Simulation summary

At the r2SCAN+SOC level, n-type carriers in Ba₃Sb₂O₆ [P-1] shows a Seebeck coefficient (1e+18 cm⁻³ doping, 900 K) of -745 μV K⁻¹, a Seebeck coefficient (1e+19 cm⁻³ doping, 900 K) of -546 μV K⁻¹, a Seebeck coefficient (1e+20 cm⁻³ doping, 900 K) of -348 μV K⁻¹ and a Seebeck coefficient (1e+21 cm⁻³ doping, 900 K) of -155 μV K⁻¹. At the r2SCAN meta-GGA level, Ag₃Zn₂Ga [P-3m1] shows a transport spin polarization (negative if minority spins dominate) of 0.00 %, an ωp,min over all directions of 7.78 eV, an intraband plasma frequency maximised over crystal directions of 8.26 eV, a ρλ of 10.6 10⁻¹⁶ Ω m², a ρλ along the best axis of 10.1 10⁻¹⁶ Ω m² and a worst-axis ρλ product of 11.8 10⁻¹⁶ Ω m². According to r2SCAN meta-GGA, CuAu2Zn6 [C2/m] has an interband imaginary permittivity ε″ at 0.5 eV of 83, an interband imaginary permittivity ε″ at 0.75 eV of 41, an interband imaginary permittivity ε″ at 1 eV of 35, an interband imaginary permittivity ε″ at 1.25 eV of 32, an interband imaginary permittivity ε″ at 1.5 eV of 27 and an interband imaginary permittivity ε″ at 2 eV of 19. At the r2SCAN+SOC level, holes in CsAuF6 [R-3] (remark: The holes are so heavy that they may hop rather than move in bands, which the calculation assumes) shows a maximum power factor divided by relaxation time at 300 K of 3.9 ×10¹⁰ W/(m K² s), a maximum power factor divided by relaxation time at 600 K of 3.1 ×10¹⁰ W/(m K² s) and a maximum power factor divided by relaxation time at 900 K of 2.5 ×10¹⁰ W/(m K² s). According to r2SCAN+rVV10, Fr₂BeTe₂ [Ibam] has an average Fr Bader charge of 0.75 e, an average Be Bader charge of 1.52 e and an average Te Bader charge of -1.51 e. At the r2SCAN+U level, Cu₆MoO₈ [Pm-3] shows a bulk modulus B of 167 GPa. According to r2SCAN meta-GGA, BaBiO(AsO4) [P-1] has an electron DOS mass mde of 1.2 m_0, an effective conduction band density of states (300 K) of 3.2e+19 cm^-3, a gap to the next-higher conduction band of 0.47 eV, a hole mass of 2.4 m_0, a valence band DOS mass of 3.1 m_0 and a 300 K effective density of valence-band states NV of 1.3e+20 cm^-3. At the r2SCAN shifted to the HSE06 gap level, Bi₆MgO₈(SO₄)₂ [C2] shows a direct-transition absorption onset at α = 1 × 10⁴ cm⁻¹ of 4.37 eV, a calculated absorption onset relative to the band gap of 0.06 eV, a direct-transition absorption onset at α = 10 × 10⁴ cm⁻¹ of 5.11 eV, an optical absorption coefficient for vertical transitions at a wavelength of 589 nm of 0.00 per μm and a theoretical maximum power conversion efficiency of a 0.5 μm thick solar cell from direct absorption of 0.0 %. At the DFT (PBEsol) level, CsCdInCl₆ [P312] shows a mass density of 3.198 g/cm^3, a mean nearest-neighbour distance of 2.640 Å, an a of 6.689 Å, a c-axis lattice parameter of 7.676 Å and a ⟨dNN⟩ (Cs site, 6-fold coordination) of 3.432 Å. At the HSE06 hybrid DFT level, the (C_O–Cuᵢ) defect complex in monoclinic hafnium dioxide (remark: the host may rearrange around C_O–Cu_i(-3); a level of C_O–Cu_i may be missing) shows a complex binding energy (Fermi energy at the conduction band edge, energy cost of separating the pair) of 0.58 eV. According to r2SCAN meta-GGA, TiSi2N4 [P4122] has a net spin moment of 0.00 μB/atom. According to HSE06 hybrid DFT, F_Te in ordered Cd₀.₈₇₅Zn₀.₁₂₅Te [F-43m] (Wyck. 16e, frac. coords [0.38, 0.38, 0.38]) has a (+1/-1) transition level above the valence band of 1.32 eV and a (+1/-1) transition level below the conduction band of 0.28 eV. According to r2SCAN+rVV10, MoGe₂ (100) (Pnma) deposited on WSe₂ (0001) (P6₃/mmc) has a minimum atom–atom distance between film and substrate of 3.15 Å and an interface dipole of 0.15 eV. At the r2SCAN+rVV10 level, Ta₃AlC₂ (0001) (P6₃/mmc) deposited on TaN (10-11) (P-6m2) shows an interfacial work of separation of 4.98 J m⁻², a minimum atom–atom distance between film and substrate of 2.42 Å and a contact potential difference Φ(film) − Φ(substrate) of 0.75 eV. At the DFT (PBEsol) level, Ta₆MoW₄Co [Imm2] shows a volume per atom of 16.1 A^3/atom. According to r2SCAN+SOC, Rb₂LiNbSe₄ [Fddd] has a r²SCAN energy gap with spin-orbit interaction of 1.95 eV. According to r2SCAN+rVV10, vacancy-ordered double perovskite cesium hexachlorostannate(IV) has an electron DOS mass mde of 0.55 m_0, an effective conduction band density of states (300 K) of 1e+19 cm^-3, a gap to the next-higher conduction band of 3.83 eV, a hole mass of 2.5 m_0, a valence band DOS mass of 8.7 m_0 and a 300 K effective density of valence-band states NV of 6.5e+20 cm^-3. According to HISS, MgZn₆Se₆Te [R3m] (lattice parameters set to MgCd₆Se₆Te values) has a calculated E_gap of 1.23 eV. At the DFT-LDA level, PdWP2 [P63/mmc] shows a volume per atom of 14.6 A^3/atom. According to r2SCAN meta-GGA, Zr5Au4Al [P4/mmm] has a stiffness matrix element C11 of 132 GPa, a stiffness matrix element C12 of 101 GPa, a stiffness matrix element C13 of 115 GPa, a stiffness matrix element C33 of 189 GPa, a stiffness matrix element C44 of 76.0 GPa and a stiffness matrix element C66 of 37.5 GPa. According to r2SCAN meta-GGA, Mg₄AuZn₃ [R-3m] has a D(EF) of 0.29 per eV per atom. According to r2SCAN+rVV10, CeNdBr₅ [P2₁/m] has a mh* (3° from a) of 4.4 m_0, a hole mass along the b-axis of 5.4 m_0 and a hole effective mass at 3° from the c* axis of 23 m_0. According to r2SCAN with HSE06 band edges, Hᵢ in YBO₂Se [Cmc2₁] (in the growth regime where the defect forms most readily) has a charge-state +1 formation energy (EF at the VB maximum) of 0.32 eV and a charge-state -1 formation energy (EF at the VB maximum) of 2.75 eV. At the r2SCAN meta-GGA level, Mg4As2O [I4/mmm] shows a shear modulus of 54.5 GPa, a Young's modulus of elasticity of 134 GPa, a Poisson coefficient of 0.23, a mass density of 3.80 g/cm^3, a bulk modulus of 83.3 GPa and an elastic anisotropy index Aᵁ of 0.09.